DFT results

LiNbO3 in Pna2_1 by DFT-r2SCAN (remark: with a line 71% as strong at 160 cm⁻¹) -> Raman shift of the strongest line from 120 to 400 cm⁻¹ 178 cm^-1